DFT results

DFT-r2SCAN predicts that YbClF [P4/nmm] has a vibrational contribution to the free energy at 50 K of 33 meV/atom, a vibrational contribution to the free energy at 100 K of 29 meV/atom, a vibrational contribution to the free energy at 200 K of 10 meV/atom, a vibrational contribution to the free energy at 298 K of -19 meV/atom, a vibrational contribution to the free energy at 600 K of -151 meV/atom and a vibrational contribution to the free energy at 1000 K of -385 meV/atom.

HSE06 + spin-orbit coupling predicts that Zn0.3125Cd0.6875Se/Cd0.75Mg0.25S0.75Se0.25 on InP(001) has a CBO (Cd0.75Mg0.25S0.75Se0.25 − Zn0.3125Cd0.6875Se) of 0.177 eV, a VBO (Zn0.3125Cd0.6875Se − Cd0.75Mg0.25S0.75Se0.25) of 0.596 eV, a calculated band gap of Zn0.3125Cd0.6875Se of 1.56 eV and a calculated band gap of Cd0.75Mg0.25S0.75Se0.25 of 2.33 eV.

r²SCAN+U+rVV10 gives Rb3Mn2Cl7 [I4/mmm] a single-axis rms displacement u_rms (Rb, 298 K) of 0.162 Å, a single-axis rms displacement u_rms (Mn, 298 K) of 0.112 Å and a single-axis rms displacement u_rms (Cl, 298 K) of 0.157 Å.

DFT-PBEsol gives InAlB2P4 [Pm] a formation energy per atom of -0.03 eV/atom.

DFT-PBEsol gives InGaF6 [R-3] a lowest optical phonon frequency at Γ (imaginary shown as negative) of 119.9 cm^-1, a relative permittivity εr (electronic contribution, averaged over directions) of 2.381, a n∞ (orientational average) of 1.543 and a Δn (ne − no) of 0.012.

DFT-r2SCAN gives Y2MgAg [Fm-3m] a formation energy per atom of -0.16 eV/atom.

DFT-HSE06 predicts that CsZn4BiAs2 [P4/mmm] (at 2 GPa) has a lowest optical phonon frequency at Γ (imaginary shown as negative) of -37.04 cm^-1.

Kwant, on bands from HSE06 with spin-orbit coupling gives inverse spinel magnesium gallate [Imma] (remark: or less) a peak forward tunneling current density of -6 log₁₀ of A/cm² and a tunnelling current at a reverse bias of 0.3 V of -6 log₁₀ of A/cm².